BaNbSbO6 in Pc, no. 7 / DFT-r2SCAN / unit cell volume 247.7 Å³ / number of atoms in the cell 18 / volume per atom 13.76 Å³
CaLa2O2 in I4/mmm, no. 139 / DFT-r2SCAN / cell volume 304.5 Å³ / number of atoms in the cell 10 / volume per atom 30.45 Å³
Cu2ZnGeTe3S in Cm, no. 8 / DFT-r2SCAN / unit cell volume (16 atoms) 396.8 Å³
ordered In0.6Ga0.2Al0.2P0.4As0.6 in Cm, no. 8 / DFT-PBEsol / unit-cell volume 495.1 Å³ / number of atoms in the cell 20
Sr4GeTe2 in Cc, no. 9 / r2SCAN+rVV10 / unit cell volume 948.9 Å³ / number of atoms in the cell 28
NbV2C2 in R-3m, no. 166 / r2SCAN+SOC / unit cell volume (hexagonal axes, Z = 3) 166.9 Å³ / volume per atom 11.12 Å³
ZrTa5C6 in C2/m, no. 12 / DFT-PBE / volume of the conventional unit cell (Z = 2) 275.5 Å³
L12 Mg3In in Pm-3m / DFT-PBEsol / volume of the unit cell 88.24 Å³ / number of formula units Z 1
rutile ZnF2 in P4_2/mnm, no. 136 / PBE+D4 / volume of the unit cell (Z = 2) 72.40 Å³ / volume per atom 12.07 Å³
ordered SnS0.5Te0.5 in P4/mmm, no. 123 / DFT (LDA) / volume of the conventional unit cell (4 atoms) 109.9 Å³
FeGaO3 in R32, no. 155 / MACE-MPA-0 (machine-learned potential) (remark: not the ground state) / unit cell volume (hexagonal axes, Z = 6) 310.1 Å³
Pb2TeSe in P4/mmm, no. 123 / MACE-MPA-0 (machine-learned potential) / volume of the conventional unit cell 132.1 Å³ / number of formula units Z 1